Simulation summary

formula & symmetry & system & functional & remark & result \\
\hline
RhSn2 & Cmce & - & DFT (r2SCAN) & - & plasma frequency 3.79 eV; rms Fermi velocity 6.22 ×10⁵ m/s; resistivity times mean free path 22.7 ×10⁻¹⁶ Ω m²; lowest plasma frequency 1.86 eV; highest plasma frequency 4.46 eV; resistivity times mean free path along best axis 16.8 ×10⁻¹⁶ Ω m² \\
ScRhCu4 & F-43m & - & DFT (r2SCAN) & - & wavelength (dip in reflectance) 650 nm; reflectance (dip in reflectance) 48 % \\
Co2PdPt8 & C2/m & - & r²SCAN + spin-orbit coupling & - & spin magnetisation 0.50 T \\
AgHg6InSi4O4F24 & P1 & - & hybrid DFT (HSE06) & - & calculated band gap 1.88 eV \\
RbAlF4 & P4/mbm & - & r²SCAN shifted to the HSE06 gap & - & refractive index at long wavelengths 1.41; electronic permittivity 2.00; refractive index at 589 nm 1.42; birefringence at long wavelengths 0.007; birefringence at 589 nm 0.007; Abbe number 130 \\
ε-Ti2N & P42/mnm & spin-orbit: if heavy & DFT (r2SCAN) & - & phonon-limited resistivity at 300 K along the best direction in r2SCAN, with any correction for spin-orbit coupling 12.91 μΩ cm; ratio of the highest to the lowest resistivity by direction in r2SCAN, with any correction for spin-orbit coupling 2.90; phonon-limited resistivity at 77 K by Ziman's formula in r2SCAN, with any correction for spin-orbit coupling 1.46 μΩ cm; rise of the phonon-limited resistivity with temperature at 300 K in r2SCAN, with any correction for spin-orbit coupling 0.451 % per K; Drude lifetime of the electrons at 300 K in r2SCAN, with any correction for spin-orbit coupling 13.7 fs; plasma energy in r2SCAN, with any correction for spin-orbit coupling 3.95 eV \\
SrLa3Rh4O12 & Pm & - & DFT (r2SCAN) & - & log moment slope with log volume 1.80; hydrostatic bulk modulus 187 GPa \\
Ba5Ga5Sb & P-6m2 & - & DFT (r2SCAN) & - & shear modulus 22.2 GPa; Young's modulus 54.6 GPa; Poisson ratio 0.23; density 5.65 g/cm³; hydrostatic bulk modulus 33.4 GPa; universal anisotropy index 0.10 \\
delafossite silver indium oxide & R-3m & at 300 K & DFT (r2SCAN) & - & cubic forces at classical thermal displacements percent of harmonic 20; four phonon percent of heat carrying phonons scattering 18; tunnelling percent of conductivity 1 \\
C14 TiCr2 & P63/mmc & -3% biaxial strain in the (0001) plane, other dimensions held & DFT (r2SCAN) & - & mean distance to the nearest neighbour 2.471 Å; shortest distance from Ti to its first shell of neighbours 2.759 Å; longest distance from Ti to its first shell of neighbours 2.950 Å \\
CrTiSi2C4 & P3m1 & - & DFT (PBEsol) & - & lowest optical phonon at the zone centre (negative if imaginary) 83.07 cm⁻¹ \\
Mg5ZnSe3Te3 & P3m1 & -0.75% biaxial strain in the (11-20) plane & DFT (r2SCAN) & - & calculated band gap 2.28 eV \\
ScPt2Au & I-4m2 & - & DFT (r2SCAN) & - & resistivity times mean free path along worst axis 29.8 ×10⁻¹⁶ Ω m² \\
HoTl(110) on AlGaN2(100) [wurtzite (11-20)], lattice match 2 & - & - & r²SCAN+rVV10 with HSE06 band edges & this method failed a lab check: a barrier's change between two metals on one substrate; 4f levels left out & electron barrier 1.82 eV; hole barrier 2.56 eV \\
monoclinic iron phosphate & - & - & r²SCAN+U & - & mean phonon frequency (Fe) 269 cm-1; mean phonon frequency (P) 642 cm-1; mean phonon frequency (O) 505 cm-1 \\
CsRbCoCl4 & P21/m & - & r²SCAN+U+rVV10 & - & Curie Weiss temperature -4.4 K \\